Calculated properties

According to r²SCAN, cubic copper monosulfide (space group F4̄3m, No. 216) has a wavelength (dip in reflectance) of 480 nm and a reflectance (dip in reflectance) of 4 %. At the r²SCAN+rVV10 level, monoclinic K₂Ag₂ThTe₄ (space group C2/m, No. 12) shows an elastic constant (C44) of 10.1 GPa, an elastic constant (C55) of 14.4 GPa, an elastic constant (C66) of 15.8 GPa, an elastic constant (C15) of 0.6 GPa, an elastic constant (C25) of -1.0 GPa and an elastic constant (C35) of -1.7 GPa. At the r²SCAN+rVV10 level, orthorhombic Ba₅As₄ (space group Cmce, No. 64) shows a mean electron effective mass of 2.10 electron masses. According to HSE06, the (110) surface of half-Heusler TiRhSb (top layer TiRhSb, then TiRhSb, from the bulk band edges) has a surface electron affinity of 3.1 eV. At the r²SCAN with HSE06 band edges level, a missing La atom (v_La) in monoclinic LaTa₃O₉ (space group C2/m, No. 12) (in the growth regime where the defect forms most readily) shows a formation energy with Fermi level in mid gap of 1.42 eV. According to r²SCAN, rock-salt scandium phosphide has a density of 3.35 g/cm³, an energy above competing phases of -267 meV/atom, a cohesive energy of 5.40 eV/atom and a states at Fermi level of 0.10 per eV per atom. As measured, ScP (Fm-3m) has a density of 3.365 g/cm³ (NaCl type, powder, x-ray density) and a cohesive energy of 1062 kJ/mol (heats of formation). According to r²SCAN, tetragonal Zr₅B₂Te (space group I4/mcm, No. 140) has a magnetisation of 0.051 T and a spin polarisation at Fermi level of -11 %. At the r²SCAN level, HfFe4B2 (space group P42/mnm) shows a sizes of spin moments (with spin-orbit coupling, Hf) of 0.17 μB, a sizes of spin moments (with spin-orbit coupling, Fe) of 2.29 μB and a net spin moment (with spin-orbit coupling) of 8.51 μB per formula unit. According to LDA, In2Ga4PSb5 (space group P3m1) (remark: doubtful: it includes the strain energy of another functional's geometry) has a formation energy of -0.1 eV per atom. According to r²SCAN+rVV10 shifted to the HSE06 gap, monoclinic Na₂MnZr₂Te₆ (space group C2/m, No. 12) has a refractive index at long wavelengths of 3.40, an electronic permittivity of 11.5, a refractive index at 589 nm of 3.49, a birefringence at long wavelengths of 0.812, a birefringence at 589 nm of 0.769 and an onset of direct absorption at 1 per μm of 1.09 eV. At the r²SCAN level, monoclinic BaSr₄N₂Se₂ (space group C2/m, No. 12) shows a lowest optical phonon at the zone centre (negative if imaginary) of 32.88 cm⁻¹. According to PET-MAD-S 1.6 (machine-learned potential), LaRh2B2O (space group I4/mmm) (+1.5% shear strain between [110] and [001]) has a lowest optical phonon at the zone centre (negative if imaginary) of 99.90 cm⁻¹. At the HSE06 + SOC level, AlAs0.625P0.375/Al0.8125Ga0.1875As on GaAs(001) shows an electron barrier from the first layer into the second of 0.269 eV, a hole barrier from the first layer into the second of -0.237 eV, a calculated first layer's gap of 1.935 eV and a calculated second layer's gap of 1.967 eV. At the r²SCAN level, a neutral missing N atom (v_N) in tetragonal Ni₂W(CN)₈ (space group I4/mcm, No. 140) (N-rich limit) shows a unrelaxed formation energy of 5.44 eV and a change of net moment of 1 μB. According to r²SCAN+rVV10 with HSE06 band edges, R-3m NaN3(01-12) on R-3c Ga2O3(01-12) has a valence offset (film less substrate) of 0.45 eV and a conduction offset (film less substrate) of 1.05 eV. According to MACE-MPA-0 (machine-learned potential), rhombohedral Sc₂In₂AlN₅ (space group R3̄m, No. 166) has a lowest optical phonon at the zone centre (negative if imaginary) of 85.56 cm⁻¹. According to r²SCAN, cubic CrCoRuGa (space group F4̄3m, No. 216) has a formation energy of -0.1 eV per atom. According to r²SCAN + SOC, electrons in BaZn2Sb2 (space group Pnma) (remark: The undoped crystal's own electrons and holes change the coefficient by 10 μV/K or more up to 10¹⁹ per cm³ at 300 K, up to 10²⁰ at 600 K and up to 10²⁰ at 900 K, and the second set's often at heavier doping and lower temperature too. Those values hang on the overlap, and on giving electrons and holes the same relaxation time. r2SCAN can close a real gap. HSE06 gives these bands a gap of 0.05 eV) has a Seebeck coefficient at 600 K (doping 1e+18 per cm³) of -58 μV/K, a Seebeck coefficient at 600 K (doping 1e+19 per cm³) of -73 μV/K, a Seebeck coefficient at 600 K (doping 1e+20 per cm³) of -112 μV/K and a Seebeck coefficient at 600 K (doping 1e+21 per cm³) of -40 μV/K. According to PET-OMat-S (machine-learned potential), tetragonal TaAu₅ (space group P4/mmm, No. 123) has a shear modulus (Hill average) of 21.07 GPa, a Young's modulus (Hill average) of 60.25 GPa, an elastic constant C11 of 180.3 GPa, an elastic constant C12 of 121.5 GPa, an elastic constant C13 of 129.7 GPa and an elastic constant C33 of 162.7 GPa. At the r²SCAN level, hexagonal Hf₂Zr₃Sb₃ (space group P6₃/mcm, No. 193) shows a mean Bader charge (Hf) of 0.95 e, a mean Bader charge (Zr) of 1.10 e and a mean Bader charge (Sb) of -1.73 e. According to HSE06, the S–vacancy complex (S_N–v_Al) in aluminum nitride (remark: S_N–v_Al can rearrange into a lower defect; v_Al can rearrange into a lower defect) has a binding energy (positive if they attract) (Fermi level at the valence band's top) of 1.14 eV, a binding energy (positive if they attract) (Fermi level at mid-gap) of 3.29 eV, a binding energy (positive if they attract) (Fermi level at the conduction band's bottom) of 3.03 eV and a binding energy (positive if they attract) (between neutral defects) of 5.86 eV. At the r²SCAN level, the (101̄0) surface of hexagonal Laves phase MgIr₂ (top layer Mg₂Ir, then 2 Ir) shows a tensile surface stress averaged over directions of 1.7 N/m. According to r²SCAN, MgCdS2 (space group P-4m2) has a refractive indices for light polarised (across c) of 2.128 and a refractive indices for light polarised (along c) of 2.119. At the r²SCAN level, the (100) surface of RhAsO4 (space group I41md) (ending in O over RhAsO2) shows a tensile surface stress averaged over directions of 0.9 N/m. At the r²SCAN level, orthorhombic Sc₃Cu₄Ge₄ (space group Immm, No. 71) shows an interband ε2 (3 eV) of 18 and an interband ε2 (5 eV) of 9.1. According to r²SCAN+rVV10, against HSE06's band edges, P incorporated on the S sublattice (P_S) in rhombohedral CsYS₂ (space group R3̄m, No. 166) has a defect's donor level, below the conduction-band bottom of 2.17 eV, a defect's acceptor level, above the valence-band top of 1.39 eV and a defect's deepest level, from the nearer band edge of 1.39 eV. At the r²SCAN level, LaRhIrAs2 (space group P4/nmm) shows a mean Bader basin volume (La) of 20.5 Å³, a mean Bader basin volume (Rh) of 18.7 Å³, a mean Bader basin volume (Ir) of 20.5 Å³ and a mean Bader basin volume (As) of 17.1 Å³. At the r²SCAN+rVV10 with HSE06 band edges level, a C2/c yttrium orthosilicate (201̄)/P4̄m2 CdZnTe₂(100) [zincblende (110)] junction shows a valence offset (film less substrate) of -2.88 eV and a conduction offset (film less substrate) of 2.16 eV. At the HSE06 level, triclinic RbCuHF₆ (space group P1, No. 1) shows a sizes of the largest moments within atomic spheres (Cu) of 0.47 μB and a sizes of the largest moments within atomic spheres (F) of 0.40 μB. At the r²SCAN level, cubic La₂ZnGa (space group Fm3̄m, No. 225) shows an electrons per atom (filled shells, La 5d) of 2.4, a band centre from the Fermi level (filled shells, La 5d) of -1.69 eV, an electrons per atom (filled shells, La 4f) of 0.2, a band centre from the Fermi level (filled shells, La 4f) of -0.96 eV, an electrons per atom (filled shells, Zn 3d) of 9.9 and a band centre from the Fermi level (filled shells, Zn 3d) of -7.27 eV. According to r²SCAN, HfTi3Fe2 (space group P4/mmm) has a states at Fermi level with spin-orbit coupling of 0.87 per eV per atom and a cohesive energy with spin-orbit coupling of 4.95 eV/atom. According to r²SCAN, tetragonal Pt₄Cu₃Sb (space group I4/mmm, No. 139) has a reflectance (450 nm) of 55 %, a reflectance (550 nm) of 54 %, a reflectance (633 nm) of 58 % and a reflectance (650 nm) of 58 %.